Formula	Symmetry	Case	Method	Result
Na2Cu2TiTe4	C2/m	-	r2SCAN+rVV10	density of states at the Fermi level with spin-orbit coupling 0.14 per eV per atom
LaPdSbO6	#149	Pd-on-La antisite defect	r2SCAN with HSE06 band edges	emission linewidth at 300 K for electron capture by the 0 charge state 0.40 eV